Computed values

Compound; Space group; Case; Functional; Remark; Result; observed
KAu; I4/mmm, No. 139; -; rev-vdW-DF2; -; heat of formation -0.10 eV atom⁻¹; -
NaAsCO; R3m, No. 160; -; SevenNet-l3i5 (machine-learned potential); -; mean atomic volume 32.7 Å³ per atom; -
wurtzite AlN; -; uniaxial [1-100] strain of +3%, laterally clamped; MEAM (force field); -; "strain energy per atom 9.039 meV per atom; applied uniaxial stress (σ > 0 for tension) 8.862 GPa"; -
Ni2In-type SrF2; -; -; r2SCAN; -; heat of formation -4.10 eV atom⁻¹; SrF2 (Fm-3m): formation enthalpy -1215 kJ/mol (298 K)
SbAsF6; Fdd2, No. 43; -; r2SCAN; -; "high-frequency relative permittivity 2.45; frequency of the lowest-lying optic mode at the zone centre 27 cm-1; highest optical phonon frequency for q → 0 including the nonanalytic term 701 cm-1; average frequency of the IR-active modes 121 cm-1"; -
orthorhombic SrSnO3; Pnma, No. 62; -; PBE; -; net spin moment 0.00 Bohr magnetons per atom; -
Ra7Rh2O11; I4/mmm, No. 139; -; PBEsol; -; "theoretical density 9.14 g/cm3; N(E_F) 0.39 per eV per atom"; -
HfNbC2; P4/mmm, No. 123; -; PET-MAD-S 1.6 (machine-learned potential); -; lowest optical phonon frequency at Γ (imaginary shown as negative) 161.1 cm-1; -
NaInGeO4; Pnma, No. 62; -; r²SCAN+rVV10; -; "theoretical density 5.17 g/cm3; energy relative to the most stable decomposition products -18 meV per atom; cohesive energy 4.72 eV atom⁻¹"; -
CaSn2I6; R-3m, No. 166; -; r2SCAN; -; ε_∞ (r2SCAN) 5.38; -
LaMn2Ni3; P6/mmm, No. 191; -; r2SCAN; -; net spin moment 1.44 Bohr magnetons per atom; -
Cs3NaI4; Pm-3m, No. 221; -; PET-OMAD-S (machine-learned potential); -; "Hill-averaged shear modulus G_H 4.58 GPa; VRH-averaged elastic modulus E 12.01 GPa; highest phonon frequency at q = 0 for the cell used in the calculation 76.70 cm-1; Voigt-Reuss-Hill Poisson ratio ν_VRH 0.310; aggregate compressional wave velocity V_P 2.108 km/s; shear sound speed (polycrystalline) 1.107 km/s"; -
KCl3; Pnnm, No. 58; -; r²SCAN+rVV10; -; "theoretical density 2.15 g/cm3; cohesive energy 2.48 eV atom⁻¹"; -
rocksalt PbSe; -; -; GW (G0W0@PBE); -; theoretical E_g 0.60 eV; band gap 0.27 eV (cubic, 300 K)
L21 Co2FeAl; -; -; EAM (force field); -; mean atomic volume 12.2 Å³ per atom; -
PuPdB2; Pnma, No. 62; -; PBE; -; theoretical E_g 0.00 eV; -
GeBi2Te4; R-3m, No. 166; -; r2SCAN; -; theoretical E_g 0.75 eV; band gap 0.23 eV
LiFeTiO4; Imma, No. 74; element: Li; r²SCAN+U; -; hull distance of the fully Li-depleted structure 267 meV per atom; -
CsMnFeTe3; C222_1, No. 20; -; r²SCAN+rVV10; -; theoretical E_g 0.46 eV; -
BiSbS3; R3m, No. 160; nanosheet, 1-layer-thick film; LDA; -; cleavage energy E_cl 0.32 J m-2; -
CaLaTi2O6; R32, No. 155; -; r2SCAN; -; heat of formation -3.50 eV atom⁻¹; -
cubic perovskite AgTaO3; -; -2% biaxial strain parallel to (001); PBEsol; doubtful; direction-averaged hole mass m_h (harmonic mean) 0.832 m0; -
Ti3Sb; Pm-3n, No. 223; -; PBEsol; -; N(E) within ~0.2 eV of E_F 1.632 states/eV per atom; -
Cs2NaGaI6; Fm-3m; -; HSE06; -; theoretical minimum direct band gap 1.08 eV; -